Simulation summary

- Sc4RhPd2Ga (space group R-3m, no. 166): r²SCAN compression modulus 117 GPa